formula & symmetry & case & functional & result \\
\hline
CdP2 & I4122 & holes & HSE06 with spin–orbit coupling & (S²σ/τ)_max at T = 300 K 7.6 ×10¹⁰ W/(m K² s); (S²σ/τ)_max at T = 600 K 22 ×10¹⁰ W/(m K² s); (S²σ/τ)_max at T = 900 K 38 ×10¹⁰ W/(m K² s) \\
alpha-ZnP2O6 & - & hole carriers & r²SCAN with spin–orbit coupling & (S²σ/τ)_max at T = 300 K 17 ×10¹⁰ W/(m K² s); (S²σ/τ)_max at T = 600 K 24 ×10¹⁰ W/(m K² s); (S²σ/τ)_max at T = 900 K 25 ×10¹⁰ W/(m K² s) \\
Cd1 Cu2 S1 Se3 Si1 & Cm & negative charge carriers (e⁻) & HSE06 with spin–orbit coupling & (S²σ/τ)_max at T = 300 K 1.6 ×10¹⁰ W/(m K² s); (S²σ/τ)_max at T = 600 K 4.3 ×10¹⁰ W/(m K² s); (S²σ/τ)_max at T = 900 K 11 ×10¹⁰ W/(m K² s) \\
X2-Sc2SiO5 & C2/c & hole carriers & r²SCAN with spin–orbit coupling & (S²σ/τ)_max at T = 300 K 11 ×10¹⁰ W/(m K² s); (S²σ/τ)_max at T = 600 K 12 ×10¹⁰ W/(m K² s) \\